Calculated properties

crystal & space group & case & theory & lowest optical phonon at the zone centre (negative if imaginary) [cm⁻¹] & mean electronic relative permittivity & long-wavelength refractive index (mean over directions) \\
\hline
AgPbTeF & P4/nmm & at 1.5 GPa & PBEsol & 41.83 & 12.23 & 3.497 \\